First-principles data

With r2SCAN with HSE06 band edges, we obtain for oxygen at the antimony position (O_Sb) in CaCuSb in P63/mmc, no. 194 a (0/−) acceptor level above the valence band of 0.01 eV, a (0/−) acceptor level below the conduction band of 0.29 eV, a (−/2−) double acceptor level above the valence band of 0.02 eV, a (−/2−) double acceptor level below the conduction band of 0.27 eV, a (2−/3−) triple acceptor level above the valence band of 0.05 eV and a (2−/3−) triple acceptor level below the conduction band of 0.24 eV.

Calculations on an oxygen-site vacancy (V_O) in perovskite YScO3 (8d site (0.19, 0.57, 0.69)) with DD-RSH-CAM (remark: further charges may be stable) yield a (2+/+) double donor level above the valence band of 4.08 eV, a (2+/+) double donor level below the conduction band of 3.66 eV, a (+/0) donor level above the valence band of 4.88 eV, a (+/0) donor level below the conduction band of 2.85 eV, a (0/−) acceptor level above the valence band of 6.44 eV and a (0/−) acceptor level below the conduction band of 1.30 eV.

With r2SCAN with HSE06 band edges, we obtain for a fluorine-site vacancy (V_F) in LiSbF6 in R-3, no. 148 a (+/0) donor level above the valence band of 4.54 eV, a (+/0) donor level below the conduction band of 3.22 eV, a (0/−) acceptor level above the valence band of 5.79 eV and a (0/−) acceptor level below the conduction band of 1.97 eV.

With r2SCAN+rVV10 with HSE06 band edges, we obtain for Ni on Ga's site in YGaS3 in Ama2 a (+/0) donor level above the valence band of 0.36 eV, a (+/0) donor level below the conduction band of 2.49 eV, a (0/−) acceptor level above the valence band of 1.14 eV, a (0/−) acceptor level below the conduction band of 1.71 eV, a (−/2−) double acceptor level above the valence band of 2.60 eV and a (−/2−) double acceptor level below the conduction band of 0.24 eV.

With r2SCAN with HSE06 band edges, we obtain for magnesium on the molybdenum site (Mg_Mo) in tetragonal Sr2MgMoO6 a (3−/4−) transition level above the valence band of 2.14 eV and a (3−/4−) transition level below the conduction band of 1.40 eV.

Calculations on an indium-site vacancy (V_In) in K2LiInAs2 in Cmce, no. 64 with DFT-HSE06 yield a (3+/2+) triple donor level above the valence band of 0.08 eV, a (3+/2+) triple donor level below the conduction band of 1.34 eV, a (2+/+) double donor level above the valence band of 0.28 eV and a (2+/+) double donor level below the conduction band of 1.14 eV.

Calculations on N on O's site in CaTi2O5 in Pbam (site 4h at 0.16 0.07 0.5) with r2SCAN with HSE06 band edges (remark: further charges may be stable) yield a (3+/+) transition level above the valence band of 1.40 eV, a (3+/+) transition level below the conduction band of 2.90 eV, a (+/−) transition level above the valence band of 2.00 eV and a (+/−) transition level below the conduction band of 2.29 eV.

With DFT-HSE06, we obtain for aluminum at the magnesium position (Al_Mg) in Mg3Nb2O8 in Cmce, no. 64 (8e site (0.25, 0.13, 0.25)) a (+/0) donor level above the valence band of 5.06 eV, a (+/0) donor level below the conduction band of 1.05 eV, a (0/−) acceptor level above the valence band of 5.57 eV and a (0/−) acceptor level below the conduction band of 0.54 eV.

With r2SCAN with HSE06 band edges, we obtain for a zinc-site vacancy (V_Zn) in YZnAsO in P4/nmm, no. 129 (remark: further charges may be stable) a (0/2−) transition level above the valence band of 0.04 eV and a (0/2−) transition level below the conduction band of 1.76 eV.

With DFT-HSE06, we obtain for interstitial aluminum (Al_i) in CaAl2O4 in P21/m, no. 11 a (0/−) acceptor level above the valence band of 6.53 eV and a (0/−) acceptor level below the conduction band of 0.35 eV.

With DFT-HSE06, we obtain for F on O's site in K4Na2Si6O15 in C2/c (site 8f at 0.14 0.11 0.62) a (+/−) transition level above the valence band of 5.03 eV and a (+/−) transition level below the conduction band of 0.96 eV.

Calculations on silicon at the nitrogen position (Si_N) in cubic Hf3N4 in I-43d, no. 220 with DFT-HSE06 (remark: further charges may be stable) yield a (3+/+) transition level above the valence band of 1.08 eV, a (3+/+) transition level below the conduction band of 0.87 eV, a (+/−) transition level above the valence band of 1.43 eV and a (+/−) transition level below the conduction band of 0.52 eV.